{"compound": "intermetallic TaNbW2Co3", "space_group": "No. 191", "method": "r²SCAN", "formation enthalpy [eV atom⁻¹]": 0.00}
{"compound": "W6CdSiSe6", "space_group": "No. 174", "method": "LDA", "remark": "doubtful: it includes the strain energy of another functional's geometry", "formation enthalpy [eV atom⁻¹]": -0.04}
{"compound": "HfIrSn4", "space_group": "P4/nbm", "method": "r²SCAN", "formation enthalpy [eV atom⁻¹]": -0.17}
{"compound": "intermetallic ScBi", "space_group": "No. 194", "method": "GGA-PBEsol", "formation enthalpy [eV atom⁻¹]": -0.74}
{"compound": "LiBO2", "space_group": "No. 146", "method": "r²SCAN", "formation enthalpy [eV atom⁻¹]": -2.48, "observed": "LiBO2 (P21/c): formation enthalpy = -246.7 kcal/mol (298 K)"}
{"compound": "YCoC2", "space_group": "Amm2", "method": "r²SCAN", "formation enthalpy [eV atom⁻¹]": -0.38}
{"compound": "thortveitite-type Cd2As2O7", "method": "GGA-PBEsol", "formation enthalpy [eV atom⁻¹]": -1.28}
{"compound": "thorium palladium germanide Th6PdGe2", "space_group": "No. 140", "method": "r²SCAN", "formation enthalpy [eV atom⁻¹]": -0.54}
{"compound": "ruthenium aluminum silicide Ru4AlSi3", "space_group": "No. 229", "method": "optB88-vdW", "remark": "doubtful: it includes the strain energy of another functional's geometry", "formation enthalpy [eV atom⁻¹]": -0.49}
{"compound": "ScNi3", "space_group": "R-3m", "method": "r²SCAN", "formation enthalpy [eV atom⁻¹]": -0.40}
{"compound": "AgPbSbSe3", "space_group": "Cm", "method": "r2SCAN+rVV10", "formation enthalpy [eV atom⁻¹]": -0.35}
{"compound": "lithium tantalum cobalt hydride LiTaCoH5", "space_group": "No. 44", "method": "r²SCAN", "formation enthalpy [eV atom⁻¹]": -0.07}